First-principles data

ordered Ba1.5Sr0.5HfSe4 (space group C2) was studied in PBEsol, where its E_f equals -1.66 eV atom⁻¹.
Sr2PtBr (space group P21/m) was studied in r2SCAN+rVV10, where its E_f equals -1.38 eV atom⁻¹.
Within HSE06, GeV2O7 (space group Pa-3) is found to have an E_f of -2.16 eV atom⁻¹.
Within r2SCAN+rVV10, ordered KSbTe0.5S1.5 (space group P1) is found to have an E_f of -0.78 eV atom⁻¹.
Within PBEsol, In2STe2 (space group Cc) is found to have an E_f of -0.34 eV atom⁻¹.
MoNb4Sb4 (space group I4/m) was studied in r2SCAN, where its E_f equals -0.30 eV atom⁻¹.
In2La5Ni (space group Pbam) was studied in r2SCAN, where its E_f equals -0.42 eV atom⁻¹.
Within vdW-DF-cx, IrPt2Ag (space group Pmmm) is found to have an E_f of 0.15 eV atom⁻¹.
FeHf2NiO6 (space group R3) was studied in r2SCAN (remark: doubtful: two programs disagree under PBEsol), where its E_f equals -2.71 eV atom⁻¹.
Within r2SCAN, KBeF3 (potassium trifluoroberyllate) (space group P212121) is found to have an E_f of -3.38 eV atom⁻¹.
Within r2SCAN, CaCuSi2 (space group P63/mmc) is found to have an E_f of -0.27 eV atom⁻¹.
Within LDA, Ge3Se5O (space group P1) (remark: doubtful: it includes the strain energy of another functional's geometry) is found to have an E_f of -0.35 eV atom⁻¹.